Simulation summary

1. orthorhombic GaO (Pnnm): r²SCAN cell volume V (Z = 4) 118.2 Å³, volume per atom 14.78 Å³
2. monoclinic Cu₂SnO₂ (C2/c): SG4 cell volume (Z = 4) 266.3 Å³